First-principles data

According to MACE-MPA-0 (machine-learned potential), cubic MgCd3S4 in P-43m has a formation energy of -0.84 eV per atom.
According to r²SCAN+U, tetragonal InSnMoO6 in P42nm has a formation energy of -1.95 eV per atom.
At the PBEsol level, tetragonal YNi2SiP in I4mm shows a formation energy of -1.06 eV per atom.
At the r2SCAN level, hexagonal AgAuIn4 in P-6m2 (superlattice with a 1 + 1 repeat) shows a formation energy of -0.07 eV per atom.
According to r2SCAN, CuNpSe2 in P21/c has a formation energy of -1.29 eV per atom.
At the optB88-vdW level, cubic Co4Ti3Al in Im-3m (remark: doubtful: it includes the strain energy of another functional's geometry) shows a formation energy of -0.51 eV per atom.
According to r²SCAN+SOC, tetragonal NaPdTl2F6 in I4/mmm (remark: doubtful: it includes the strain energy of another functional's geometry) has a formation energy of -1.95 eV per atom.
At the r²SCAN+U level, monoclinic TlCo3O6 in C2/m shows a formation energy of -1.09 eV per atom.
According to r2SCAN, GdAcV2O8 in I-4m2 has a formation energy of -3.24 eV per atom.
According to r2SCAN, Mg2Zr3Zn2 in I4/mmm has a formation energy of -0.16 eV per atom.
At the r2SCAN level, orthorhombic MgNb5Ru6 in Immm shows a formation energy of -0.31 eV per atom.
At the PBEsol level, CuSCN in Pbca shows a formation energy of 0.18 eV per atom.